Computed values

compound, space group, case, method, remark, result
Y5Hf3N8, R-3m, -, r²SCAN, -, Bader partial charge averaged over Y sites 1.84 e; Bader partial charge averaged over Hf sites 2.22 e; Bader partial charge averaged over N sites -1.98 e
RhSbO4, I41md, electrons, r2SCAN with spin–orbit coupling, "The undoped crystal's own electrons and holes change the coefficient by 10 μV/K or more up to 10¹⁹ per cm³ at 900 K, and the second set's often at heavier doping and lower temperature too. Those values hang on the gap, and on giving electrons and holes the same relaxation time. r2SCAN usually makes a gap too narrow. HSE06 gives these bands a gap of 1.98 eV", maximum PF/τ at 300 K with a Seebeck coefficient of at least 100 μV/K in magnitude 2.9 ×10¹⁰ W/(m K² s); maximum PF/τ at 600 K with a Seebeck coefficient of at least 100 μV/K in magnitude 8.7 ×10¹⁰ W/(m K² s)
HgCdSeS, R3m, electrons, HSE06 with spin–orbit coupling, -, peak τ-scaled power factor σS²/τ at 300 K 1.0 ×10¹⁰ W/(m K² s); peak τ-scaled power factor σS²/τ at 600 K 2.9 ×10¹⁰ W/(m K² s); peak τ-scaled power factor σS²/τ at 900 K 5.3 ×10¹⁰ W/(m K² s)
CsRbLi4AsP, Pmm2, -, MVS, doubtful, mh* (harmonic average over directions) 0.544 m₀
"a-HfSrOxNy (Hf:Sr = 58:42, O:N = 65:35)", -, -, r2SCAN+rVV10, a learned potential made the glass, mass per unit volume 7.28 g/cm^3
Hf2Ta2Pd, I4/mmm, -, r²SCAN, -, electric field gradient Vzz at Hf 2.90 ×10²¹ V/m²; asymmetry parameter of the electric field gradient at Hf 0.00; absolute value of eQV_zz/h at the hafnium nucleus 236 MHz; position of the highest-frequency peak in the hafnium NQR spectrum 50.7 MHz; electric field gradient Vzz at Ta 18.2 ×10²¹ V/m²; asymmetry parameter of the electric field gradient at Ta 0.00
Ca2TiO4, Pnma, -, r²SCAN, -, Bader partial charge averaged over Ca sites 1.60 e; Bader partial charge averaged over Ti sites 2.18 e; Bader partial charge averaged over O sites -1.34 e
Y4Zr3O12, P-1, -, r²SCAN, -, E_above_hull 0.0 meV atom⁻¹; atomization energy per atom 7.40 eV atom⁻¹; theoretical density 5.41 g/cm^3
AgIn3Sb2Te2, P-4m2, -, PBEsol, -, compression modulus 43 GPa
Sr2MgTaO6, Fm-3m, -, r²SCAN, -, ε1 at 633 nm 2.1; imaginary dielectric function ε2(633 nm) 0.24
a-Sn0.56Ga0.23In0.21O1.78, -, -, r2SCAN+rVV10, a learned potential made the glass; this method failed its lab check; its conductivities tend to be low, kAF (T = 300 K) 0.780 W/m-K; thermal diffusivity κ/(ρc) at 300 K 0.320 mm²/s
Sc3TeS2, P-3m1, -, rev-vdW-DF2, -, average volume per atom 22.2 Å^3/atom